Calculated properties

| Compound | Space group | Method | Absorption cross section per unit volume of a small sphere in water from 400 to 700 nm [μm²/μm³] | Absorption cross section per unit volume of a small sphere in water from 700 to 1350 nm [μm²/μm³] |
|---|---|---|---|---|
| WPd2Au | R-3m | r2SCAN meta-GGA | 14 | 3.4 |
| tetragonal La₅AuAl₁₉ | I4mm, No. 107 | r2SCAN meta-GGA | 11 | 4.4 |
| monoclinic Ag₂Pd₃Se₆ | C2/m, No. 12 | r2SCAN meta-GGA | 24 | 4.4 |
| HfNi2Cu | I4/mmm | r2SCAN meta-GGA | 12 | 3.9 |
| tetragonal La₂Pt₄AuAl₃ | P4̄m2, No. 115 | r2SCAN meta-GGA | 20 | 5.7 |
| rhombohedral La₄Ir₂Se | R3̄m, No. 166 | r²SCAN+rVV10 | 15 | 6.6 |
| tetragonal YInGe₂ | P4/mmm, No. 123 | r2SCAN meta-GGA | 13 | 2.5 |
| trigonal MgPd₂Al₂ | P3̄m1, No. 164 | r2SCAN meta-GGA | 29 | 5.1 |